Formula	Symmetry	Method	Result
NaCl-type SnSe	-	PBEsol	volume of the conventional unit cell 209.1 Å³; number of formula units Z 4
EuSc₂O₄	Pnma	PBE+U	volume of the conventional unit cell 357.0 Å³; number of formula units Z 4; volume per atom 12.75 Å³